DFT (PBEsol) run on Ca2Pd2Bi in C2/c finished: unit cell volume (Z = 4) = 455.6 Å³
DFT (PBEsol) run on Ca₄Pb₆As₆O₂₄BrCl in No. 147 finished: unit cell volume = 643.8 Å³, number of formula units Z = 1
r2SCAN meta-GGA run on V3PdAu2 in C2/m finished: cell volume (24 atoms) = 370.1 Å³
DFT (PBE) run on WSO₆ in No. 148 finished: cell volume V (hexagonal axes) = 246.7 Å³, number of atoms in the cell = 24
r2SCAN meta-GGA run on Ba₂Fe₂Ge₂N in No. 12 finished: unit-cell volume = 313.3 Å³, number of formula units Z = 2
TM run on AuAg₂Zn in No. 139 finished: unit cell volume (Z = 2) = 128.8 Å³
GFN1-xTB (tight binding) run on SiGe7 in Pmm2 finished: unit cell volume = 192.3 Å³, number of atoms in the cell = 8
r2SCAN meta-GGA run on CoNi₃Ge₂Si₂ in No. 6 finished: unit cell volume = 99.87 Å³, number of atoms in the cell = 8
DFT (PBEsol) run on orthorhombic ZnCl₂ finished: conventional cell volume (12 atoms) = 304.2 Å³, volume per atom = 25.35 Å³
r2SCAN meta-GGA run on LuCuO₂ in No. 166 finished: unit cell volume (hexagonal axes, Z = 3) = 173.6 Å³
MACE-MPA-0 (machine-learned potential) run on CuS in No. 131 finished: conventional cell volume (4 atoms) = 72.10 Å³, volume per atom = 18.03 Å³
r2SCAN meta-GGA run on Gd2OSe2 in Pnma finished: volume of the conventional unit cell (20 atoms) = 454.2 Å³